DFT results

formula, space group, functional, remark, result
tetragonal TbMgNi2Sb2, P-4m2, r2SCAN, -, volume of the unit cell 120.4 Å³; number of atoms in the cell 6; volume per atom 20.06 Å³
orthorhombic YMnOs, Imma, r2SCAN, -, unit-cell volume 217.1 Å³; number of formula units Z 4
galena (lead(II) sulfide), Fm-3m, PBEsol, -, unit cell volume 205.6 Å³; number of formula units Z 4
Co2CuPtPd2Si6, Pm, r2SCAN, "doubtful: the cells may differ in a second way, such as a distortion that only some of them made, so their differences needn't come from the stated change", unit cell volume 172.2 Å³; number of formula units Z 1
Na2YNpSe4, P2/m, r2SCAN+rVV10, -, cell volume V (8 atoms) 207.1 Å³
tetragonal CrAgAu6, P4/mmm, r2SCAN, -, volume of the unit cell (Z = 1) 138.0 Å³; volume per atom 17.25 Å³
EuTiO3, Pm-3m, PBE, -, unit cell volume (5 atoms) 60.50 Å³
C54 titanium disilicide, Fddd, PBE, -, unit cell volume 340.0 Å³; number of atoms in the cell 24; volume per atom 14.17 Å³
orthorhombic TaW4TcS12, Pmmn, HSE06+D3, -, unit cell volume 606.6 Å³; number of atoms in the cell 36
trigonal SnSi7C8, P3m1, PET-OMAD-S (machine-learned potential), -, volume of the unit cell (16 atoms) 176.1 Å³; volume per atom 11.01 Å³
monoclinic CaRu2S5O, Cm, HSE06, -, volume of the unit cell (Z = 2) 299.8 Å³; volume per atom 16.65 Å³
rhombohedral RbInSbH, R3m, PET-OMat-S (machine-learned potential), -, "unit cell volume (hexagonal axes, 12 atoms) 380.7 Å³"
hexagonal Ge3Si3N8, P-6, PET-OMAD-S (machine-learned potential), -, conventional cell volume 159.3 Å³; number of formula units Z 1
triclinic V4O5(PO4)2, P1, r2SCAN+U, -, unit-cell volume (19 atoms) 201.2 Å³
CaInO2Cl, C2/m, LDA, -, cell volume V (20 atoms) 348.1 Å³
monoclinic Hf2CoSn, P21/m, r2SCAN, -, unit cell volume (Z = 2) 155.4 Å³
monoclinic AgNb3O8, C2/c, PBEsol, -, volume of the unit cell 593.0 Å³; number of formula units Z 4
tetragonal GaTaO4 (gallium tantalate), I41md, r2SCANh, -, cell volume V (24 atoms) 258.2 Å³
monoclinic InGa2AlO6, P21/c, r2SCAN, -, unit cell volume 442.0 Å³; number of formula units Z 4
orthorhombic CoPtNi, Imm2, PET-OMat-S (machine-learned potential), -, cell volume 75.40 Å³; number of atoms in the cell 6
tetragonal RhAg3Zn4, P4/mmm, PBEsol, -, unit cell volume 117.1 Å³; number of atoms in the cell 8
Sr2SnTe2S2, P21/m, r2SCAN+rVV10, -, unit-cell volume 422.7 Å³; number of atoms in the cell 14
Li2Tl, R-3m, r2SCAN, -, "conventional cell volume (hexagonal axes, Z = 6) 389.0 Å³; volume per atom 21.61 Å³"
tetragonal NiTl6, P4/mmm, vdW-DF3-opt2, -, conventional cell volume 185.7 Å³; number of formula units Z 1